Calculated properties

| crystal | symmetry | system | functional | remark | result |
|---|---|---|---|---|---|
| barium niobium oxide Ba4Nb2O9 | P63/m | oxygen vacancy (V_O), Wyckoff position 12i (0.11, 0.36, 0.61) | DD-RSH-CAM | - | transition level above valence band (+2/+1) 4.51 eV; transition level below conduction band (+2/+1) 2.22 eV; transition level above valence band (+1/0) 4.73 eV; transition level below conduction band (+1/0) 2.01 eV; transition level above valence band (0/-1) 5.70 eV; transition level below conduction band (0/-1) 1.04 eV |
| alpha-CaF2 | - | complex of a substitutional oxygen impurity at the fluorine site and a substitutional yttrium impurity at the calcium site (O_F–Y_Ca) | DFT-r2SCAN | the host may rearrange around O_F–Y_Ca(-2) | transition level above valence band (0/-2) 8.21 eV |
| lanthanum magnesium niobium nitride LaMg2NbN4 | Pmn21 | niobium vacancy (V_Nb) | DD-RSH-CAM | further charges may be stable | transition level above valence band (+3/+1) 1.66 eV; transition level below conduction band (+3/+1) 2.30 eV; transition level above valence band (+1/0) 2.66 eV; transition level below conduction band (+1/0) 1.30 eV; transition level above valence band (0/-1) 2.68 eV; transition level below conduction band (0/-1) 1.28 eV |
| YInO3 | P63cm | F on O's site, site 6c at 0.31 0 0.1 | r2SCAN with HSE06 band edges | - | transition level above valence band (+1/0) 3.53 eV; transition level below conduction band (+1/0) 0.03 eV |
| wurtzite AlSb | P63mc | antimony vacancy (V_Sb) | DD-RSH-CAM | further charges may be stable | transition level above valence band (-1/-3) 1.14 eV; transition level below conduction band (-1/-3) 0.56 eV |
| bismuth indium sulfide Bi3In5S12 | C2/m | sulfur vacancy (V_S), Wyckoff position 4i (0.19, 0, 0.35) | DFT-HSE06 | further charges may be stable | transition level above valence band (+2/0) 1.63 eV; transition level below conduction band (+2/0) 0.45 eV |
| chalcopyrite CuBS2 | - | substitutional phosphorus impurity at the sulfur site (P_S) | r2SCAN with HSE06 band edges | - | transition level above valence band (0/-1) 1.16 eV; transition level below conduction band (0/-1) 1.61 eV |
| La2SiO4Se | Pbcm | hydrogen interstitial (H_i) | r2SCAN with HSE06 band edges | further charges may be stable | transition level above valence band (+1/-1) 1.85 eV; transition level below conduction band (+1/-1) 1.90 eV |